First-principles data

At the rev-vdW-DF2 level, monoclinic W$_{2}$VSe$_{6}$ (Cm, #8) shows a cell volume of 363.9 Å³, a number of formula units Z of 2 and a volume per atom of 20.22 Å³.
According to PBE, rutile NbO$_{2}$ (P4$_{2}$/mnm, #136) has a cell volume of 71.88 Å³ and a number of atoms in the cell of 6.